| Formula | Symmetry | Theory | Remark | Result |
|---|---|---|---|---|
| Y$_{3}$ZrO$_{6}$ | R$\bar{3}$ | r2SCAN meta-GGA | - | magnetic moment 0.00 μB/formula unit |
| RuCoPtNi | P4mm | r2SCAN meta-GGA | doubtful; another spin order may be lower | magnetic moment 1.37 μB per formula unit |
| Mg$_{4}$Pt$_{4}$GeSb$_{3}$ | P$\bar{4}$3m | r2SCAN+rVV10 | - | total spin moment 0.00 μB per formula unit |
| ZnNi$_{2}$O$_{4}$ | I4$_{1}$/a | r2SCAN+U | - | net moment 2.00 μB/formula unit |
| NiAl$_{3}$O$_{5}$ | Pmmm | r2SCAN+U | - | M$_{tot}$ per f.u. 0.00 μB |
| CuAlPN$_{3}$ | C222$_{1}$ | r2SCANh | - | magnetic moment 0.00 μB/formula unit |
| Sr$_{4}$Mn$_{6}$WO$_{16}$ | I$\bar{4}$m2 | PBE+U | another spin order may be lower | magnetic moment 24.00 μB per formula unit |
| BaMnPBi | I4/mmm | PBE+U | - | total magnetic moment 0.00 μB/formula unit |
| CuMnZrS$_{4}$ | Imma | r2SCAN meta-GGA | - | magnetic moment per formula unit 4.00 μB |
| Au$_{4}$MnSe$_{4}$ | I$\bar{4}$2m | DFT (PBEsol) | another spin order may be lower | total magnetic moment 3.73 μB per formula unit |
| wurtz-stannite Cu$_{2}$MgSiSe$_{4}$ | - | r2SCAN meta-GGA | - | net magnetic moment 0.00 μB/formula unit |
| SrMn$_{2}$As$_{2}$ | P$\bar{3}$m1 | DFT (PBEsol) | in its own antiferromagnetic order | magnetic moment 0.00 μB/formula unit |
| CuFeC$_{2}$O$_{6}$ | R$\bar{3}$ | r2SCAN+rVV10 | - | magnetic moment 5.0 μB per formula unit |
| Zr$_{4}$Mn$_{3}$Fe$_{3}$Ni$_{2}$ | Amm2 | r2SCAN meta-GGA | - | net magnetic moment 12.90 μB per formula unit |
| OsAl12 | Im-3 | r2SCAN meta-GGA | - | total spin moment 0.00 μB per formula unit |
| Cu$_{4}$Ge | I4/m | r2SCAN meta-GGA | - | total magnetic moment 0.00 μB per formula unit |
| Rb2PoCl6 | P42/m | r2SCAN+rVV10 | - | total magnetic moment per formula unit 0.00 μB |
| MnNi12Si3 | P4/mmm | r2SCAN meta-GGA | - | net magnetic moment 6.99 μB/formula unit |
| PuNiC2 | Amm2 | r2SCAN meta-GGA | - | magnetic moment 0.00 μB/formula unit |
| gamma′-Ni$_{3}$Al | Pm$\bar{3}$m | DFT-LDA | - | magnetic moment 0.49 μB per formula unit |
| Fe$_{3}$Sb | Pm$\bar{3}$n | r2SCAN meta-GGA | - | net moment per formula unit 7.86 μB |
| Li$_{6}$CaMg$_{2}$O$_{6}$ | R$\bar{3}$ | r2SCAN meta-GGA | - | total spin moment 0.00 μB per formula unit |
| Fe$_{5}$Pt$_{3}$ | Im$\bar{3}$m | DFT (PBE) | another spin order may be lower | magnetic moment 15.74 μB/formula unit |
| AgMgGaTe3 | P-4 | HSE06+D3 | - | net moment 0.00 μB/formula unit |